First-principles data

| Crystal | Space group | System | Theory | Remark | Result |
|---|---|---|---|---|---|
| AlTlMgTe4 | I-4 | - | rVV10 | doubtful: the gap is so narrow that the bands may be crossed or inverted | calculated smallest direct gap 0.298 eV |
| Nd3Ni2Al5 | P4/mbm | (100) surface, no spin | r2SCAN+rVV10 | - | surface energy 1.5 J/m² |